According to r²SCAN shifted to the HSE06 gap, IrNa2O4Rb2 (space group P21/c) has a calculated energy difference ΔE (absorption onset minus band gap) of 0.01 eV, a direct optical absorption onset E_onset at 10 μm⁻¹ of 3.00 eV, a direct contribution to the absorption coefficient at 589 nm of 0.00 per μm and a limiting efficiency of a 0.5-micrometre-thick solar cell based on the direct absorption spectrum of 8.0 %.
At the r²SCAN level, Fe2O4Sr (space group Imma) shows a bulk modulus B0 of 140 GPa.
According to r²SCAN+SOC, LiSbYb (space group Pnma) (remark: The undoped crystal's own electrons and holes change the coefficient by 10 μV/K or more up to 10²¹ per cm³ at 300 K, up to 10²¹ at 600 K and up to 10²¹ at 900 K, and the second set's often at heavier doping and lower temperature too. Those values, of which some even have their sign reversed, hang on the overlap, and on giving electrons and holes the same relaxation time. r2SCAN can close a real gap; The holes are so heavy that they may hop rather than move in bands, which the calculation assumes) has a σ/τ at zero doping and T = 300 K of 33 ×10¹⁸ per Ω m s, a σ/τ at zero doping and T = 600 K of 65 ×10¹⁸ per Ω m s and a σ/τ at zero doping and T = 900 K of 91 ×10¹⁸ per Ω m s.
According to r²SCAN, La2MgNi16 (space group R3m) has a mean atomic volume of 13 Å³/atom.
At the r²SCAN level, CaPt4Sn (space group F-43m) shows a bare Drude plasma energy of 3.61 eV, an energy of the lowest plasmon mode of 12.34 eV, an αs (opaque sample) of 39 %, a daylight transmission at 10 nm thickness of 14 % and a mean imaginary dielectric constant ε₂ due to interband transitions at wavelengths of 800 to 2500 nm of 38.
At the r²SCAN level, AuGa2InSr (space group Imm2) shows an absorptive part of the interband relative permittivity at 3 eV of 15 and an absorptive part of the interband relative permittivity at 5 eV of 4.4.
At the r²SCAN+U level, P2-sodium cobalt oxide (space group P63/mmc) shows a bulk modulus B0 of 158 GPa.
According to r²SCAN, the (111) face of N8SiTi7 (space group Fm-3m) (terminated by N (out of 3 N), with N beneath) has a work function of 5.1 eV.
According to r²SCAN+rVV10 shifted to the HSE06 gap, C7H11KO9S (space group P-1) has a long-wavelength refractive index of 1.68, an electronic dielectric constant of 2.82, an index of refraction n for 589 nm light of 1.72, a birefringence in the long-wavelength limit of 0.288, a refractive-index anisotropy at 589 nm of 0.328 and a νd of 24.
At the r²SCAN level, Ge8NiY4 (space group Pmm2) shows a bulk modulus B0 of 84 GPa.
According to r²SCAN, AlLi5S4 (space group Pnma) has a shear modulus of elasticity of 20 GPa and an elastic modulus of 50 GPa.
According to r²SCAN+rVV10, CaI2 (space group P-3m1) has an absolute value of eQV_zz/h at the iodine nucleus of 31.0 MHz and a maximum iodine nuclear quadrupole resonance (NQR) frequency of 9.31 MHz.
At the r²SCAN level, Ga2NV3 (space group P4132) shows a Vzz at the V nucleus of 5.29 ×10²¹ V/m², a (Vxx − Vyy)/Vzz at the V site of 0.59, an absolute value of eQV_zz/h at the vanadium nucleus of 6.65 MHz, a maximum vanadium nuclear quadrupole resonance (NQR) frequency of 1.37 MHz, a Vzz at the Ga nucleus of -4.11 ×10²¹ V/m² and a (Vxx − Vyy)/Vzz at the Ga site of 0.00.
According to r²SCAN+rVV10, Ag2BaBr8Os (space group P-1) has a magnetic moment of 0.0 μ_B/atom.
According to r²SCAN, F48LiNa15Rh8 (space group P3) has a calculated VBM–CBM gap of 0.2 eV.
At the PET-OMat-S (machine-learned potential) level, Cu8Ni3PdSi4 (space group Immm) shows a polycrystalline transverse sound velocity of 1.999 km/s and a Debye temperature from elastic constants of 295.7 K.